DFT results

Pt1 S1 Se1 [I212121] by optB88-vdW -> cell volume V 251.6 Å³, number of formula units Z 4
Hf5 Ru1 [P4/mmm] by DFT-PBEsol -> cell volume V 119.5 Å³, number of formula units Z 1
Bi2RuO6 [P42/mnm] by DFT-r2SCAN -> cell volume V (18 atoms) 249.1 Å³, volume per atom 13.84 Å³
cobalt monoboride [Cmcm] by DFT (LDA) -> cell volume V 59.12 Å³, number of atoms in the cell 8